DFT results

## Ag2MgF4 in Cmmm
r²SCAN results
electron effective mass: 0.54 mₑ

## Pt₈Sn in #139
r²SCAN results
minimum optical phonon frequency ω_min at the Γ point (imaginary modes negative): 80.47 cm⁻¹

## IrO₁₂Y₆ in #148, Lu_{Y} center, 1 in 12
GGA-PBEsol results
computed largest gap near EF: 2.647 eV
computed energy gap between occupied and unoccupied states: 0.433 eV

## Cd₃IrO₆ in #14
HSE results
computed Eg: 1.4 eV

## orthorhombic antiperovskite Ca₃GeO in #62, (001) surface, top layer 2 Ca, then Ca, from the bulk band edges
r²SCAN results
remark: The ionisation energy lies outside the usual range, so it may be wrong
surface ionization potential (IP): 1.8 eV

## Cl₆CsMo in #160
r2SCAN+U+rVV10 results
avg. Bader charge (Cs): 0.89 e
avg. Bader charge (Mo): 2.18 e
avg. Bader charge (Cl): -0.51 e

## Ba₃KSbTe₂ in #9, (201̄) surface
r2SCAN+rVV10 results
γ_surf: 0.6 J/m2

## RbCeBe2Cl8 in R-3
r2SCAN+U results
energy above the convex hull: 46 meV per atom
volumetric mass density: 2.78 g/cm^3